Task: estimate the DFT (r2SCAN) result for Na₃Mo₄O₁₂ (Im3̄, #204).
Answer: contrast of the reflectance between polarisations at 633 nm 0 points, mean ε2 of the transitions between bands from 800 to 2500 nm 0.5, mean absorption of a small sphere in water from 700 to 1350 nm 45.1 μm² per μm³ and mean absorption of a small sphere in water from 400 to 700 nm 4.3 μm² per μm³